DFT results

| Formula | Space group | System | Functional | Result |
|---|---|---|---|---|
| cubic lithium platinum silicide Li2PtSi | F-43m | - | r2SCAN meta-GGA | mean absorption of a small sphere in water from 700 to 1350 nm 1.5 μm² per μm³; mean absorption of a small sphere in water from 400 to 700 nm 50.2 μm² per μm³ |
| orthorhombic calcium nickel germanide CaNiGe2 | Cmcm | - | r2SCAN meta-GGA | mean absorption of a small sphere in water from 700 to 1350 nm 9.0 μm² per μm³; mean absorption of a small sphere in water from 400 to 700 nm 19.5 μm² per μm³ |
| rhombohedral intermetallic Zr2VRe3 | R-3m | wavelength: 633, thickness: 10 | r2SCAN meta-GGA | mean absorption of a small sphere in water from 700 to 1350 nm 3.3 μm² per μm³; mean ε2 of the transitions between bands from 800 to 2500 nm 34.5 |
| orthorhombic intermetallic SrNiSn2 | Cmcm | - | r2SCAN meta-GGA | mean absorption of a small sphere in water from 700 to 1350 nm 9.1 μm² per μm³; mean absorption of a small sphere in water from 400 to 700 nm 18.4 μm² per μm³ |
| orthorhombic zirconium rhodium silicide ZrRhSi | Pnma | - | r2SCAN meta-GGA | mean absorption of a small sphere in water from 700 to 1350 nm 4.1 μm² per μm³; mean absorption of a small sphere in water from 400 to 700 nm 12.6 μm² per μm³ |
| cubic intermetallic Y2MgSn | Fm-3m | wavelength: 633, thickness: 10 | DFT (PBEsol) | mean absorption of a small sphere in water from 700 to 1350 nm 5.1 μm² per μm³; mean ε2 of the transitions between bands from 800 to 2500 nm 28.6 |
| cubic intermetallic ScRh6Ir | Fm-3m | wavelength: 633, thickness: 10 | DFT (PBEsol) | mean absorption of a small sphere in water from 700 to 1350 nm 1.9 μm² per μm³; mean ε2 of the transitions between bands from 800 to 2500 nm 80.9 |
| hexagonal gold indium antimonide Au3InSb2 | P-62m | - | r²SCAN+rVV10 | mean absorption of a small sphere in water from 700 to 1350 nm 3.0 μm² per μm³; mean absorption of a small sphere in water from 400 to 700 nm 14.9 μm² per μm³ |
| MnP-type PdGe | Pnma | - | r2SCAN meta-GGA | mean absorption of a small sphere in water from 700 to 1350 nm 5.7 μm² per μm³; mean absorption of a small sphere in water from 400 to 700 nm 13.8 μm² per μm³ |
| rhombohedral Pd2AuTe3Se3 | R3 | - | r²SCAN+rVV10 | mean absorption of a small sphere in water from 700 to 1350 nm 2.4 μm² per μm³; mean absorption of a small sphere in water from 400 to 700 nm 12.8 μm² per μm³ |
| nickeline (NiAs) | - | - | r2SCAN meta-GGA | mean absorption of a small sphere in water from 700 to 1350 nm 4.1 μm² per μm³; mean absorption of a small sphere in water from 400 to 700 nm 23.5 μm² per μm³ |
| hexagonal calcium yttrium nickel arsenide CaYNi2As2 | P6_3/mmc | - | r2SCAN meta-GGA | mean absorption of a small sphere in water from 700 to 1350 nm 9.0 μm² per μm³; mean absorption of a small sphere in water from 400 to 700 nm 23.8 μm² per μm³ |
| LuPdGa2 | Cmcm | - | r2SCAN meta-GGA | mean absorption of a small sphere in water from 700 to 1350 nm 5.6 μm² per μm³; mean absorption of a small sphere in water from 400 to 700 nm 17.4 μm² per μm³ |
| orthorhombic intermetallic CaIn6Sn2 | Fmmm | - | r2SCAN meta-GGA | mean absorption of a small sphere in water from 700 to 1350 nm 1.5 μm² per μm³; mean absorption of a small sphere in water from 400 to 700 nm 7.8 μm² per μm³ |
| orthorhombic intermetallic PdAg4Cd2In2 | Fmmm | - | r2SCAN meta-GGA | mean absorption of a small sphere in water from 700 to 1350 nm 2.6 μm² per μm³; mean absorption of a small sphere in water from 400 to 700 nm 18.5 μm² per μm³ |